monoclinic ZrTi3Si4 [#6]
functional: GGA-PBEsol
unit cell volume: 244.3 Å³
number of formula units Z: 2

SiO2 [P6222]
functional: SevenNet-0+D3(BJ) (machine-learned potential)
unit-cell volume (Z = 3): 124.6 Å³
volume per atom: 13.84 Å³

cubic ScNi4Sb [#216]
functional: GGA-PBEsol
volume of the unit cell (Z = 4): 316.6 Å³

monoclinic C10H10F6ClN2P [#12]
functional: PET-MAD-S 1.6+D3(BJ) (machine-learned potential)
unit cell volume (Z = 2): 689.7 Å³

monoclinic Ba3Sr6Ca [#11]
functional: r2SCAN meta-GGA
volume of the conventional unit cell: 1157 Å³
number of formula units Z: 2

stannite Cu2MnSnS4 [I-42m]
functional: GGA-PBEsol
unit cell volume: 313.7 Å³
number of formula units Z: 2

orthorhombic NiAg2Al5 [#25]
functional: MACE-MPA-0 (machine-learned potential)
conventional cell volume: 124.6 Å³
number of atoms in the cell: 8

SnGe10Si [Pm]
functional: PET-OMAD-S (machine-learned potential)
unit-cell volume (12 atoms): 281.2 Å³

tetragonal CdClF [#129]
functional: HSE06 hybrid DFT
unit cell volume (Z = 2): 110.9 Å³

cubic LiPtIn2 [#225]
functional: rSCAN
unit cell volume: 281.2 Å³
number of atoms in the cell: 16

orthorhombic Fe4Pt3Ni [#47]
functional: r2SCAN meta-GGA
conventional cell volume: 106.2 Å³
number of atoms in the cell: 8

tetragonal AgCuZnSnSe4 [#82]
functional: r2SCAN meta-GGA
cell volume V (Z = 2): 394.4 Å³
volume per atom: 24.65 Å³

monoclinic MnPdRh2S8 [#10]
functional: r2SCAN meta-GGA
volume of the conventional unit cell: 204.8 Å³
number of formula units Z: 1

SrIrIn4 [Pmma]
functional: r2SCAN meta-GGA
cell volume V: 290.6 Å³
number of formula units Z: 2
volume per atom: 24.22 Å³

rhombohedral Al2Mo3W2 [#166]
functional: r2SCAN meta-GGA
volume of the unit cell (hexagonal axes): 325.7 Å³
number of formula units Z: 3
volume per atom: 15.51 Å³

SnPb5C4Ge2 [P3m1]
functional: DFT-LDA
cell volume: 242.0 Å³
number of formula units Z: 1
volume per atom: 20.17 Å³

cubic ZrV [#221]
functional: GGA-PBEsol
conventional cell volume (Z = 1): 35.54 Å³
volume per atom: 17.77 Å³

B19 MoIr
functional: r2SCAN meta-GGA
unit cell volume: 59.17 Å³
number of atoms in the cell: 4

tetragonal Ti2Mo [#139]
functional: PET-OMAD-S (machine-learned potential)
conventional cell volume (6 atoms): 95.32 Å³

Pd2AuIn2 [P4/mbm]
functional: r2SCAN meta-GGA
unit cell volume: 182.0 Å³
number of atoms in the cell: 10
volume per atom: 18.20 Å³

tetragonal Sc4CSb2 [#139]
functional: GGA-PBEsol
volume of the unit cell (Z = 2): 283.6 Å³

cubic Ta (tantalum metal) [#225]
functional: GGA-PBEsol
volume of the unit cell (4 atoms): 72.55 Å³

rhombohedral Al2W5 [#166]
functional: GGA-PBEsol
unit-cell volume (hexagonal axes, 21 atoms): 323.1 Å³

cubic ordered NbCoSi0.25Ge0.75 [#215]
functional: r2SCAN meta-GGA
cell volume (12 atoms): 180.3 Å³